Computed values

| formula | symmetry | theory | RPBE molecular adsorption energy of N₂ [eV] |
|---|---|---|---|
| Co₃Sc₂Si(101̄2) surface | P6₃/mmc | RPBE | -0.90 |